AM05 predicts that Ni2Nb2Si3Ge (space group #99) has a unit cell volume of 107.6 Å³ and a number of atoms in the cell of 8.
SG4 gives WAl8 (space group I4/mmm) a unit cell volume (Z = 2) of 282.6 Å³.
PET-OMAD-S (machine-learned potential) predicts that K3LaY2Te6 (space group #12) has a unit cell volume (Z = 2) of 849.1 Å³.
MACE-MPA-0 (machine-learned potential) predicts that LuAg2GaS4 (space group I-4) has a unit cell volume of 389.5 Å³ and a number of formula units Z of 2.
DFT-r2SCAN predicts that La2Pt3AgSi4 (space group #115) has a unit cell volume of 186.2 Å³ and a number of formula units Z of 1.
r²SCAN+rVV10 predicts that MgAlAsSe (space group #31) has a unit cell volume of 194.5 Å³ and a number of atoms in the cell of 8.
DFT (LDA) gives TiNbAlC (space group #164) a unit cell volume of 110.2 Å³ and a number of formula units Z of 2.
PET-OMAD-S (machine-learned potential) gives SnMoO5 (space group #26) a unit cell volume of 223.2 Å³, a number of atoms in the cell of 14 and a volume per atom of 15.94 Å³.
DFT-r2SCAN predicts that MnP-type RhAs has a unit cell volume (8 atoms) of 125.0 Å³.
DFT (LDA) predicts that 2H-SnS2 has a unit cell volume (3 atoms) of 65.42 Å³.
SevenNet-0 (machine-learned potential) gives Ir2HgGa (space group #131) a unit cell volume of 259.4 Å³ and a number of atoms in the cell of 16.
PET-MAD-S 1.6 (machine-learned potential) predicts that PdCu3 (space group #25) has a unit cell volume of 49.78 Å³ and a number of atoms in the cell of 4.